{"formula": "CoKRb₂F₆", "sg": "C2/m, no. 12", "xc": "r2SCAN+U", "mean Bader effective charge QB of Rb [e]": 0.92, "mean Bader effective charge QB of K [e]": 0.88, "mean Bader effective charge QB of Co [e]": 1.99, "mean Bader effective charge QB of F [e]": -0.78}
{"formula": "GaIr₂RhSc₄", "sg": "R-3m, no. 166", "xc": "r2SCAN", "B0 [GPa]": 145}